First-principles data

ZnCdTe2 in Cm by DFT (PBEsol) => conventional cell volume 494.0 Å³, number of formula units Z 4, volume per atom 30.87 Å³
CsLi3Pt6 in P-31m by r2SCAN meta-GGA => conventional cell volume 196.3 Å³, number of atoms in the cell 10